Computed values

Compound; Symmetry; Method; Remark; Result
tetragonal Ag₂ZnSnTe₄; I4̄2m, tetragonal; r2SCAN+rVV10; -; "volume of the unit cell 505.4 Å³; number of formula units Z 2"
rhombohedral Ti₁₄V₈SiCH₃Se₄₂; R3, rhombohedral; r2SCAN+rVV10; -; "volume of the unit cell (hexagonal axes) 4608 Å³; number of formula units Z 3"
rhombohedral Al₉O₃N₇; R3m, rhombohedral; r2SCAN meta-GGA; -; "volume of the unit cell (hexagonal axes) 572.3 Å³; number of formula units Z 3"
orthorhombic Ni₃OF₅; Pmn2₁, orthorhombic; r2SCAN+U; -; volume of the unit cell (18 atoms) 198.4 Å³
orthorhombic YScAg₄; Cmmm, orthorhombic; MACE-MPA-0 (machine-learned potential); -; volume of the unit cell (Z = 2) 245.8 Å³
ScTiP2; R-3m; r2SCAN+SOC; -; "volume of the unit cell (hexagonal axes, 12 atoms) 203.5 Å³; volume per atom 16.96 Å³"
rhombohedral TiSn₂S₃Se₃; R3, rhombohedral; rVV10; -; "volume of the unit cell (hexagonal axes, 27 atoms) 660.0 Å³; volume per atom 24.45 Å³"
orthorhombic CuS₂; Pnnm, orthorhombic; r2SCAN meta-GGA; -; volume of the unit cell (6 atoms) 98.28 Å³
hexagonal CsAlSi; P6̄m2, hexagonal; SOGGA11-X; -; "volume of the unit cell 97.70 Å³; number of atoms in the cell 3; volume per atom 32.57 Å³"
Ga7AlAs8; Cm; PET-OMAD-S (machine-learned potential); -; "volume of the unit cell 728.0 Å³; number of formula units Z 2"
tetragonal ZnPb₄Se₂Te₃; I4̄m2, tetragonal; MACE-MPA-0 (machine-learned potential); -; "volume of the unit cell (Z = 2) 824.0 Å³; volume per atom 41.20 Å³"
MgPbSn4Se6; P2/m; MACE-MPA-0 (machine-learned potential); -; "volume of the unit cell 326.8 Å³; number of formula units Z 1; volume per atom 27.23 Å³"
hexagonal MnPdCo₆; P6̄m2, hexagonal; r2SCAN meta-GGA; -; volume of the unit cell (Z = 1) 94.22 Å³
matlockite-type BaFI; P4/nmm, tetragonal; SevenNet-0 (machine-learned potential); doubtful: it relaxed to a cell whose proportions differ from the given one's by over 8%; "volume of the unit cell 187.7 Å³; number of atoms in the cell 6"
rhombohedral Ta₂Mo₃; R3̄m, rhombohedral; PET-OMat-S (machine-learned potential); -; volume of the unit cell (hexagonal axes, 15 atoms) 249.8 Å³
orthorhombic Nb₄V₂Si₅; Ibam, orthorhombic; r2SCAN meta-GGA; -; volume of the unit cell (44 atoms) 642.4 Å³
Heusler ScCu2In; Fm-3m; r2SCAN meta-GGA; -; "volume of the unit cell 257.4 Å³; number of atoms in the cell 16"
monoclinic La₂YScO₆; P2₁/c, monoclinic; MACE-MPA-0+D3(BJ) (machine-learned potential); -; "volume of the unit cell 284.5 Å³; number of formula units Z 2"
L12 TaIr₃; Pm3̄m, cubic; r2SCAN meta-GGA; -; "volume of the unit cell 59.24 Å³; number of formula units Z 1; volume per atom 14.81 Å³"
cubic Ba₂ZrSnO₆; Fm3̄m, cubic; HSE06 hybrid DFT; -; volume of the unit cell (Z = 4) 574.1 Å³
CrMo2Fe6Si3; Immm; HSE06 hybrid DFT; -; "volume of the unit cell 274.7 Å³; number of formula units Z 2"
triclinic CuAgIn₂S₂Se₂; P1, triclinic; r2SCAN meta-GGA; -; "volume of the unit cell 195.7 Å³; number of formula units Z 1"
monoclinic BiInSe₃; P2₁/m, monoclinic; PBE+D3(BJ); -; volume of the unit cell (10 atoms) 266.2 Å³
monoclinic LiBaBiIrO₆; Cm, monoclinic; HSE06 hybrid DFT; -; "volume of the unit cell 278.4 Å³; number of atoms in the cell 20"